Computed values

With SevenNet-0+D3(BJ) (machine-learned potential), we obtain for monoclinic Y₂O₃ (C2/m) (uniaxial ε_[100] = +2.25%, ε_⊥ = 0) a lowest zone-centre optic mode frequency (negative when imaginary) of 84.86 cm^-1.
With rVV10, we obtain for Pt2 S1 Se5 Sn1 (P3m1) a lowest zone-centre optic mode frequency (negative when imaginary) of 24.06 cm^-1.
With DFT (PBEsol), we obtain for intermetallic BaCa₂Mg (P4/mmm) a lowest zone-centre optic mode frequency (negative when imaginary) of 56.41 cm^-1, a phonon-limited in-plane resistivity ρ_ab at 300 K of 53.84 μΩ-cm, a phonon-limited electrical resistivity ρ_c at 300 K of 67.38 μΩ-cm, a λ of 0.729 and an electronic mean free path at T = 300 K of 4.420 nm.
With HSE06 hybrid DFT, we obtain for Co₂ZrGe₂ (cobalt zirconium germanide) (I4/mmm) a lowest zone-centre optic mode frequency (negative when imaginary) of 144.0 cm^-1.
With PET-OMat-S (machine-learned potential), we obtain for intermetallic MgCuIn (F4̄3m) a lowest zone-centre optic mode frequency (negative when imaginary) of 143.5 cm^-1.
With r2SCAN meta-GGA, we obtain for Ba1 H1 Li1 Se1 (P4/nmm) a lowest zone-centre optic mode frequency (negative when imaginary) of -287.2 cm^-1, a relative permittivity ε_r (electronic contribution, averaged over directions) of 4.555, a mean long-wavelength refractive index of 2.134 and an extraordinary minus ordinary refractive index of -0.073.
With DFT (PBEsol), we obtain for intermetallic TiPd₅Zn (P4/mmm) a lowest zone-centre optic mode frequency (negative when imaginary) of 100.3 cm^-1.
With HSE06+D3, we obtain for F1 Ir1 S1 (P3m1) (2 GPa) a lowest zone-centre optic mode frequency (negative when imaginary) of 263.4 cm^-1.